{"compound": "rhombohedral Ba3Rh2RuO9 (01-12)", "space_group": "R3m, no. 160", "system": "2 O termination above BaO", "method": "r2SCAN meta-GGA", "work function φ [eV]": 4.28}